We ran r2SCAN shifted to the HSE06 gap on Sr(NH2)2 in I41/amd and found that its ordinary-ray index of refraction at a wavelength of 589 nm is 1.63 and its index of refraction for c-polarized light (589 nm) is 1.65.
When triclinic In3Ga4Sn2 in P-1 is calculated with r²SCAN, the mean net atomic charge of In from Bader analysis is 0.12 e, the mean net atomic charge of Ga from Bader analysis is -0.09 e and the mean net atomic charge of Sn from Bader analysis is 0.01 e.
When CsYPuBr6 in P-31c is calculated with r2SCAN+U, the mean net atomic charge of Cs from Bader analysis is 0.89 e, the mean net atomic charge of Y from Bader analysis is 2.08 e, the mean net atomic charge of Pu from Bader analysis is 1.54 e and the mean net atomic charge of Br from Bader analysis is -0.75 e.
We ran r²SCAN on tetragonal CsSrNp2O7 in P4/mmm and found that its d_NN(Np–O) is 1.87 Å, its d_NN(Sr–O) is 2.78 Å and its d_NN(Cs–O) is 3.37 Å.
When rhombohedral Gd2MgO2Se2 in R-3m is calculated with r²SCAN, the magnetic moment per atom is 0.0 μ_B/atom.
When cubic GeTe2 in Pa-3 (with the lattice vectors of PbTe2) is calculated with PET-OMat-S (machine-learned potential), the G_VRH is 10.25 GPa, the Hill-averaged Young's modulus is 24.08 GPa, the elastic constant C11 is 26.92 GPa, the elastic constant C12 is 5.07 GPa, the elastic constant C44 is 9.81 GPa and the Poisson's ratio (Hill) is 0.175.
We ran r2SCAN+U on orthorhombic ZnNiTiO4 in Imma and found that its DOS effective mass m_d* of the conduction band is 1.3 mₑ, its N_C (300 K) is 3.6e+19 cm^-3, its splitting between the lowest CB and the next like-spin CB is 0.05 eV, its hole effective mass is 2.7 mₑ, its hole density-of-states effective mass is 4.9 mₑ and its N_V (300 K) is 2.7e+20 cm^-3.
When monoclinic PtNb2Se6 in C2/m is calculated with LDA, the D(E) averaged from about 0.2 eV below to about 0.2 eV above E_F is 0.549 states/eV per atom.
When tetragonal KAg2PS4 in I-42m is calculated with r²SCAN, the rms displacement of K along c at 298 K is 0.154 Å, the rms vibrational amplitude of potassium in a direction perpendicular to c at 298 K is 0.152 Å, the rms displacement of Ag along c at 298 K is 0.253 Å, the rms vibrational amplitude of silver in a direction perpendicular to c at 298 K is 0.156 Å, the rms displacement of P along c at 298 K is 0.116 Å and the rms vibrational amplitude of phosphorus in a direction perpendicular to c at 298 K is 0.099 Å.
We ran PET-OMAD-S (machine-learned potential) on Ca2NBr in R-3m and found that its θ_D^el is 397.1 K.
We ran HSE on a H interstitial defect in tetragonal Sn2O(SO4) in P-42_1c and found that its (+/-) level relative to the valence band maximum is 2.78 eV and its (+/-) level's depth below the conduction band minimum is 1.81 eV.
We ran HSE on triclinic NaClO2·3H2O in P-1 and found that its calculated minimum direct energy gap is 4.97 eV and its calculated band gap including spin-orbit coupling is 4.89 eV.
When Li2Ac2Sn3 in Cmcm is calculated with r2SCAN+rVV10, the B_0 is 50 GPa.
We ran r2SCAN+rVV10 on melt-quenched amorphous (Al2O3)0.431(Y2O3)0.195(HfO2)0.374 (remark: a learned potential made the glass) and found that its glass-limit thermal conductivity at room temperature from Cahill's formula is 1.1 W m⁻¹ K⁻¹, its Cahill-Pohl minimum thermal conductivity at high temperature is 1.3 W m⁻¹ K⁻¹, its longitudinal sound velocity is 5.77 km s⁻¹ and its shear wave speed is 3.06 km s⁻¹.
We ran r²SCAN on the B3 BeS(110) surface and found that its γ_surf is 0.7 J/m².
When orthorhombic Mg2WO5 in Cmcm is calculated with r²SCAN, the frequency of the strongest IR mode is 470 1/cm, the absolute infrared intensity of the most intense band is 2114 km/mol, the IR intensity summed over all modes is 8842 km/mol and the highest polar LO phonon frequency is 916 1/cm.